DFT results

amorphous O₆₀La₄₀, tin on the lanthanum site (SnLa) / DFT-HSE06 (remark: this method missed its lab check; a learned potential made the glass) / standard deviation over sites of the vertical charge transition level above the VBM, charge 0 to +1 0.35 eV / standard deviation over sites of the vertical charge transition level above the VBM, charge 0 to -1 0.23 eV / standard deviation over sites of the vertical charge transition level above the VBM, charge -1 to 0 0.36 eV
Hf₂ON₂ (I4/mmm, No. 139) / DFT-r2SCAN / dE_g/dT at room temperature -0.30 meV/K / zero-point renormalization of the band gap -245 meV / ΔE_g at room temperature relative to the static-lattice gap -295 meV / E_g(300 K) − E_g(0 K) -50 meV / average electronic contribution to the dielectric constant 4.90
Na₂TlSbF₆ (R3, No. 146) / DFT-r2SCAN / hull distance 39 meV atom⁻¹ / cohesive energy (E_coh) 3.77 eV/atom / crystal density 4.93 g/cm3 / spin-orbit-corrected formation energy per atom -2.536 eV/atom
Mg2MoPd9 (P4/mmm) / DFT-r2SCAN / g(E_F) 0.64 per eV per atom